{"compound": "BeLi₂SiS₄", "space_group": "I4̄", "method": "DFT (r2SCAN)", "unit cell volume (Z = 2) [Å³]": 284.8}
{"compound": "LiNb", "space_group": "Pmma", "method": "DFT (r2SCAN)", "unit cell volume [Å³]": 70.41, "number of atoms in the cell": 4, "volume per atom [Å³]": 17.60}
{"compound": "Mo₂ZrHf", "space_group": "Fm3̄m", "method": "DFT (r2SCAN)", "unit cell volume (16 atoms) [Å³]": 293.6}
{"compound": "MgNiCuSn", "space_group": "F-43m", "method": "DFT (PBEsol)", "unit cell volume (Z = 4) [Å³]": 236.7}
{"compound": "SbVO₄", "space_group": "P4/nbm", "method": "PET-OMAD-S (machine-learned potential)", "unit cell volume (12 atoms) [Å³]": 141.0}
{"compound": "Ti₂GeN", "space_group": "R3̄m", "method": "PET-OMat-S (machine-learned potential)", "unit cell volume (hexagonal axes, 12 atoms) [Å³]": 157.8}
{"compound": "PbKCsF₆", "space_group": "P3m1", "method": "DFT (r2SCAN)", "unit cell volume [Å³]": 164.0, "number of formula units Z": 1}
{"compound": "Al₂MgO₄", "space_group": "Imma", "method": "DFT (PBEsol)", "unit cell volume [Å³]": 261.5, "number of atoms in the cell": 28, "volume per atom [Å³]": 9.338}
{"compound": "Al₂Pt₄HfSc", "space_group": "P6̄m2", "method": "DFT (r2SCAN)", "unit cell volume [Å³]": 135.7, "number of atoms in the cell": 8}
{"compound": "NbAgO₃", "space_group": "R3c", "method": "DFT (r2SCAN)", "unit cell volume (hexagonal axes) [Å³]": 368.1, "number of formula units Z": 6}
{"compound": "EuSnN2", "space_group": "P3m1", "method": "SCAN", "unit cell volume [Å³]": 71.22, "number of formula units Z": 1}
{"compound": "YNiSb", "space_group": "F-43m", "method": "DFT (LDA)", "unit cell volume [Å³]": 238.3, "number of atoms in the cell": 12, "volume per atom [Å³]": 19.86}
{"compound": "ScYCTe", "space_group": "P6₃mc", "method": "hybrid DFT (HSE06)", "unit cell volume [Å³]": 161.3, "number of formula units Z": 2, "volume per atom [Å³]": 20.16}
{"compound": "SnIn₂MgAs₄", "space_group": "I4̄2m", "method": "DFT (PBEsol)", "unit cell volume [Å³]": 445.4, "number of atoms in the cell": 16, "volume per atom [Å³]": 27.84}
{"compound": "Al₃Pt₂Rh", "space_group": "P4/mmm", "method": "DFT (r2SCAN)", "unit cell volume (6 atoms) [Å³]": 84.12}
{"compound": "RbSb", "space_group": "P2₁2₁2₁", "method": "r²SCAN+D3", "unit cell volume (16 atoms) [Å³]": 669.9}
{"compound": "Sn₄AlGaK₂", "space_group": "P2₁", "method": "DFT (r2SCAN)", "unit cell volume [Å³]": 468.3, "number of formula units Z": 2, "volume per atom [Å³]": 29.27}
{"compound": "NbB2", "space_group": "P63/mmc", "method": "hybrid DFT (HSE06)", "unit cell volume [Å³]": 116.9, "number of formula units Z": 4}
{"compound": "ZnRh₂Y₂", "space_group": "C2/c", "method": "PET-OMat-S (machine-learned potential)", "unit cell volume (20 atoms) [Å³]": 405.1, "volume per atom [Å³]": 20.26}
{"compound": "Sn₃BaS₄", "space_group": "P2₁/c", "method": "r²SCAN+rVV10", "unit cell volume [Å³]": 855.7, "number of formula units Z": 4}
{"compound": "purple plague (Al₂Au)", "space_group": "Fm3̄m", "method": "EAM (force field)", "unit cell volume [Å³]": 238.5, "number of formula units Z": 4}
{"compound": "Ca2ZnO3", "space_group": "C2/c", "method": "DFT (r2SCAN)", "unit cell volume (48 atoms) [Å³]": 638.9}
{"compound": "AgPd₂Mg", "space_group": "Fm3̄m", "method": "PET-OMat-S (machine-learned potential)", "unit cell volume [Å³]": 260.9, "number of formula units Z": 4}
{"compound": "NiRaBr₆", "space_group": "R3̄m", "method": "DFT (PBEsol)", "unit cell volume (hexagonal axes, 24 atoms) [Å³]": 671.6, "volume per atom [Å³]": 27.98}
{"compound": "rock-salt YS", "space_group": "Fm-3m", "method": "DFT (PBE)", "unit cell volume (8 atoms) [Å³]": 168.8, "volume per atom [Å³]": 21.10}
{"compound": "RuIrCu2Al2", "space_group": "Fmm2", "method": "PET-OMat-S (machine-learned potential)", "unit cell volume (Z = 4) [Å³]": 333.2}
{"compound": "Zn₂STe", "space_group": "I4̄2d", "method": "Stillinger-Weber (force field)", "unit cell volume [Å³]": 386.8, "number of formula units Z": 4}
{"compound": "AlGaAs₂", "space_group": "Pmc2₁", "method": "GFN1-xTB (tight binding)", "unit cell volume [Å³]": 182.4, "number of formula units Z": 2}
{"compound": "Ag2CuAl3", "space_group": "Pm", "method": "EAM (force field)", "remark": "doubtful: it relaxed to a cell whose proportions differ from the given one's by over 8%", "unit cell volume (6 atoms) [Å³]": 95.90, "volume per atom [Å³]": 15.98}
{"compound": "Be3Hg2ZnSe6", "space_group": "P3m1", "method": "DFT (r2SCAN)", "unit cell volume [Å³]": 262.3, "number of formula units Z": 1}
{"compound": "AlGaZnZr", "space_group": "Pmmm", "method": "DFT (r2SCAN)", "unit cell volume (Z = 1) [Å³]": 66.24}
{"compound": "Mg₂SeS", "space_group": "P4̄m2", "method": "mBEEF", "unit cell volume [Å³]": 97.13, "number of formula units Z": 1, "volume per atom [Å³]": 24.28}